First-principles data

According to r2SCAN+SOC, SrZrCu2Zn2 (P-3m1) has a unit-cell volume (6 atoms) of 118.9 Å³ and a volume per atom of 19.82 Å³.

According to vdW-DF-cx, silicon monoselenide (SiSe) (Cmc2_1) has a unit-cell volume (8 atoms) of 190.9 Å³.

According to DFT-PBE, KH2PO4 (Fdd2) has a unit-cell volume (Z = 8) of 825.0 Å³.

According to r2SCAN+U, copper chromium oxide (CuCr2O6) (P-1) has a unit-cell volume (Z = 1) of 109.6 Å³ and a volume per atom of 12.18 Å³.

At the DFT-PBEsol level, NiAs-type SnCu (P63/mmc) shows a unit-cell volume (4 atoms) of 73.32 Å³.

At the LAK level, strontium titanium iron oxide (Sr2TiFeO6) (Fm-3m) (remark: doubtful) shows a unit-cell volume of 479.2 Å³ and a number of formula units Z of 4.

At the DFT-r2SCAN level, intermetallic ScZn2 (P-62m) shows a unit-cell volume (9 atoms) of 152.8 Å³.

According to r2SCAN+rVV10, B20 RuGe (P213) has a unit-cell volume of 113.2 Å³ and a number of formula units Z of 4.

At the rev-vdW-DF2 level, Cl (I4/mmm) shows a unit-cell volume of 44.98 Å³ and a number of atoms in the cell of 2.

At the DFT-r2SCAN level, Y13N15 (P4/nmm) shows a unit-cell volume (56 atoms) of 850.6 Å³ and a volume per atom of 15.19 Å³.

At the DFT-PBEsol level, WP (P-6m2) shows a unit-cell volume (Z = 1) of 28.60 Å³ and a volume per atom of 14.30 Å³.

According to DFT-r2SCAN, calcium copper fluoride (CaCu2F8) (I422) has a unit-cell volume (Z = 2) of 290.0 Å³ and a volume per atom of 13.18 Å³.

According to PBE+D3(BJ), PbSiN2 (P3m1) has a unit-cell volume (4 atoms) of 60.24 Å³.

According to DFT-r2SCAN, intermetallic SrCu2Au10 (Fmmm) has a unit-cell volume (Z = 4) of 950.0 Å³.

At the DFT-HSE06 level, Ag2ZnSiO4 (Pc) shows a unit-cell volume (16 atoms) of 211.0 Å³.

According to DFT-PBEsol, YFeB2O6 (R-3) (remark: not the ground state) has a unit-cell volume (hexagonal axes) of 308.6 Å³, a number of formula units Z of 3 and a volume per atom of 10.29 Å³.